First-principles data

Compound, Theory, Remark, Result
a-Ge18Te82 (at.%), r2SCAN+rVV10, a learned potential made the glass, harmonic heat capacity (100 K) 0.174 J/(g K); harmonic heat capacity (150 K) 0.192 J/(g K); harmonic heat capacity (200 K) 0.200 J/(g K); harmonic heat capacity (250 K) 0.204 J/(g K); harmonic heat capacity (300 K) 0.206 J/(g K); harmonic heat capacity (400 K) 0.209 J/(g K)
amorphous Hf52Ba48 oxide, r2SCAN+rVV10, a learned potential made the glass, harmonic heat capacity (100 K) 0.146 J/(g K); harmonic heat capacity (150 K) 0.197 J/(g K); harmonic heat capacity (200 K) 0.235 J/(g K); harmonic heat capacity (250 K) 0.261 J/(g K); harmonic heat capacity (300 K) 0.280 J/(g K); harmonic heat capacity (400 K) 0.303 J/(g K)
amorphous Si60B40 oxynitride with 48% N, r2SCAN+rVV10, a learned potential made the glass, harmonic heat capacity (100 K) 0.216 J/(g K); harmonic heat capacity (150 K) 0.372 J/(g K); harmonic heat capacity (200 K) 0.515 J/(g K); harmonic heat capacity (250 K) 0.643 J/(g K); harmonic heat capacity (300 K) 0.754 J/(g K); harmonic heat capacity (400 K) 0.929 J/(g K)
amorphous Al47Hf39Si14 oxide, r2SCAN+rVV10, a learned potential made the glass, harmonic heat capacity (500 K) 0.512 J/(g K); harmonic heat capacity (600 K) 0.536 J/(g K)